First-principles data

## Ta2Fe3Co [P6_3/mmc, no. 194], (10-10) facet, 8.1 Å thick layer
HSE06 results
net magnetic moment: 1.67 μB per atom

## CsPuH2F6 [C2/c, no. 15]
r²SCAN results
net magnetic moment: 0.00 μB per atom

## FeSnRuO6 [P4_2nm, no. 102]
r²SCAN results
net magnetic moment: 0.22 μB per atom

## CsCuF3 [I4/mcm, no. 140]
r²SCAN results
net magnetic moment: 0.00 μB per atom

## V6NiPd [Pm-3]
r²SCAN results
net magnetic moment: 0.00 μB per atom

## NaPbNpCl6 [P-31c, no. 163]
r²SCAN+rVV10 results
net magnetic moment: 0.00 μB per atom

## Eu2H3F [P-3m1, no. 164]
PBEsol results
net magnetic moment: 2.33 μB per atom

## Li2Tl3NpS6 [C2/m]
r²SCAN results
net magnetic moment: 0.00 μB per atom

## Ca2Al4Si5O18 [Cccm, no. 66]
r²SCAN results
net magnetic moment: 0.00 μB per atom

## Mg2Ga2SeS4 [P-3m1, no. 164]
rev-vdW-DF2 results
net magnetic moment: 0.00 μB per atom

## AuAmBr6 [C2/m, no. 12]
r²SCAN+rVV10 results
net magnetic moment: 0.00 μB per atom

## AlGeAs [Imm2]
r²SCAN+rVV10 results
net magnetic moment: 0.00 μB per atom

## cubic Laves phase ScCo2
BLYP results
net magnetic moment: 0.57 μB per atom

## C14 Laves phase NbFe2
r²SCAN results
net magnetic moment: 1.48 μB per atom

## Co2AgNi2Al5 [Amm2, no. 38]
PBEsol results
net magnetic moment: 0.06 μB per atom

## SrFe2Se4 [I4/m, no. 87], under biaxial strain of +2.4% in the (001) plane
HSE06 results
net magnetic moment: 0.86 μB per atom

## Sr3Ti2TcO9 [C2/m]
r²SCAN+U results
net magnetic moment: 0.00 μB per atom

## Ca8Ge7VO24 [P-1, no. 2]
r²SCANh results
remark: the magnetic order is undecided
net magnetic moment: 0.03 μB per atom

## CoAg4Al3 [R3m, no. 160], ferromagnetic (0001) planes stacked antiferromagnetically
r²SCAN results
net magnetic moment: 0.00 μB per atom

## YbAs [Fm-3m]
revPBE+D3 results
net magnetic moment: 0.00 μB per atom

## Fe3Al2Si [P-3m1, no. 164]
WC results
net magnetic moment: 0.00 μB per atom

## GdPt5Sb [R-3, no. 148]
r²SCAN results
remark: the magnetic order is undecided
net magnetic moment: 0.99 μB per atom

## V2IrPd [P4/mmm, no. 123]
r²SCAN results
net magnetic moment: 0.00 μB per atom

## BiCu3Ni4O12 [Im-3, no. 204]
r²SCAN+U results
net magnetic moment: 0.20 μB per atom